r2SCAN meta-GGA run on MnAs8Te (P2_1/m, no. 11) finished: magnetic moment per atom = 0.00 μ_B/atom
r2SCAN meta-GGA run on ThPdAs2 (P4/nmm, no. 129) (remark: the magnetic order is undecided) finished: magnetic moment per atom = 0.04 μ_B/atom